First-principles data

1. Ti₂CN (space group Cm, No. 8): r2SCAN volume of the unit cell (Z = 6) 235.9 Å³, volume per atom 9.831 Å³
2. Ga₅AlSb₃P₃ (space group Cm, No. 8): PET-MAD-S 1.6 (machine-learned potential) volume of the unit cell 582.6 Å³, number of formula units Z 2